At the r2SCAN meta-GGA level, an O-on-N antisite defect (O_N) in amorphous O-Si-N (36.4 at.% Si and 18.2 at.% N, balance O) (mean value for the sites sampled) (remark: the same calculation in HSE06 failed its lab check in oxides; a learned potential made the glass) shows a (+1/0) charge transition level above the VBM of 2.29 eV and a (0/-1) charge transition level above the VBM of 3.10 eV.
According to HSE06 hybrid DFT, a N vacancy (V_N) in c-BN (remark: v_N(-3) can rearrange into a lower defect; v_N(-3) has rearranged away from the named sites; v_N can rearrange into a lower defect; at or just beyond a band edge in HSE06) has a (-1/-3) charge transition level above the VBM of 5.92 eV and a (-1/-3) charge transition level below the CBM of -0.13 eV.